Ga2TeSe2 (P1), -2.4% biaxial strain in the (001) plane by GLLB-SC => mh* (harmonic average over directions) 0.331 m_e